Calculated properties

With r2SCAN, we obtain for Al7Pd4Ca3 (C2/m) a shear modulus of 39.8 GPa, a Young's modulus of 104 GPa, a Poisson ratio of 0.30, a density of 4.67 g/cm³, a hydrostatic bulk modulus of 87.1 GPa and a universal anisotropy index of 0.55.

With r2SCAN, we obtain for FeAl2Se3S (P1) (at 600 K) a lattice thermal conductivity (a) of 3.0 W/(m K), a lattice thermal conductivity (b) of 3.1 W/(m K) and a lattice thermal conductivity (c) of 3.5 W/(m K).

Calculations on the 193Ir Mössbauer spectrum of ScIrZn2 (I4/mmm) with r2SCAN yield an isomer shift against Ir metal (Ir) of 0.29 mm/s.

Calculations on a vacant chlorine site (VCl) in matlockite-type neodymium oxychloride (optimal growth conditions for forming the defect) with r²SCAN with HSE06 band edges (remark: further charges may be stable) yield a formation energy with Fermi level at valence band top (charge +1) of -4.20 eV, a formation energy with Fermi level at valence band top (charge 0) of 0.47 eV and a formation energy with Fermi level at valence band top (charge -1) of 5.79 eV.

With MS2, we obtain for AgLiIn2Se4 (I-4) a calculated band gap of 1.17 eV.

With r2SCAN, we obtain for the (331) surface of RuMg2H6 (Fm-3m) (top layer 2 H (out of MgH3), then MgH (out of MgH3) and Ru) a surface energy of 0.73 J/m².

Calculations on Zn2CeRbCl8 (R-3) with r²SCAN+U yield a site moments (Ce) of 0.99 μB.

With r²SCAN+rVV10, we obtain for a-C51H29O5Si15 (density 2.197 g/cm³) (remark: a learned potential made the glass; this method failed its lab check; its conductivities tend to be low) a Allen-Feldman thermal conductivity at 300 K of 0.951 W/(m K) and a thermal diffusivity at 300 K of 0.501 mm²/s.

With r2SCAN, we obtain for Mg2ZrSn (P4/mmm) a field gradient Vzz (Mg) of -1.67 ×10²¹ V/m², a field gradient's asymmetry (Mg) of 0.93, a quadrupole coupling size (Mg) of 8.03 MHz, a highest NQR line (Mg) of 2.15 MHz, a field gradient Vzz (Zr) of -2.40 ×10²¹ V/m² and a field gradient's asymmetry (Zr) of 0.07.

With PBEsol, we obtain for Rh2Cu2WNb (Imm2) (remark: without LO-TO splitting) a highest zone-center phonon frequency of 395 cm⁻¹.

Calculations on InGa2AlO6 (Pna21) with r²SCAN with independent particles and HSE06's gap, at 589 nm yield a birefringence at 589 nm, if that lies below the direct gap of 0.008 and a refractive index at 589 nm, if that lies below the direct gap of 1.88.

With r²SCAN+D3(BJ), we obtain for Zn2MgN2 (P-3m1) a volume of 10.7 Å³ per atom.